Simulation summary

L12 Pt3In (Pm-3m) was studied in MACE-MPA-0 (machine-learned potential), where its unit cell volume equals 66.74 Å³ and its number of atoms in the cell equals 4.
Within DFT-PBE, CsRb2Tl3Bi2 (Cmcm) is found to have a unit cell volume (32 atoms) of 1532 Å³.
Within DFT-r2SCAN, SnSO4 (Pnma) is found to have a unit cell volume of 357.4 Å³, a number of atoms in the cell of 24 and a volume per atom of 14.89 Å³.
SrNiSn2Si (I4mm) was studied in PET-OMat-S (machine-learned potential), where its unit cell volume equals 223.5 Å³ and its number of atoms in the cell equals 10.
LiO (P42/mnm) was studied in PET-MAD-S 1.6 (machine-learned potential), where its unit cell volume equals 77.00 Å³ and its number of atoms in the cell equals 8.
Within DFT-r2SCAN, Ga3BN2P2 (P-4m2) is found to have a unit cell volume (Z = 1) of 107.3 Å³ and a volume per atom of 13.42 Å³.
Within DFT-PBE, SnSi5C3Ge3 (P3m1) is found to have a unit cell volume (Z = 1) of 200.6 Å³ and a volume per atom of 16.72 Å³.
Within DFT-r2SCAN, Ti4NiAl11 (P4mm) is found to have a unit cell volume of 243.5 Å³ and a number of atoms in the cell of 16.
Within DFT-r2SCAN, Lu2Sc3S6 (C2/m) is found to have a unit cell volume (Z = 2) of 437.8 Å³ and a volume per atom of 19.90 Å³.
Within r2SCAN+rVV10, CdAlAsO (Pca21) is found to have a unit cell volume (Z = 4) of 298.1 Å³.
AuIn3O6 (P-1) was studied in DFT-r2SCAN, where its unit cell volume equals 123.6 Å³ and its number of atoms in the cell equals 10.
Within DFT-PBEsol, Fr2Cs3HBr4 (Cm) is found to have a unit cell volume (20 atoms) of 901.0 Å³.
Within DFT-PBEsol, Be2Cd2HgSe5 (R3m) is found to have a unit cell volume (hexagonal axes, Z = 3) of 705.8 Å³.
BaSrAu10 (P6/mmm) was studied in DFT-PBEsol, where its unit cell volume equals 252.1 Å³, its number of atoms in the cell equals 12 and its volume per atom equals 21.01 Å³.
Fe2Co2PtNi (P-3m1) was studied in DFT-r2SCAN, where its unit cell volume equals 72.62 Å³ and its number of formula units Z equals 1.
NbN (P63mc) was studied in DFT-PBE, where its unit cell volume equals 52.85 Å³ and its number of atoms in the cell equals 4.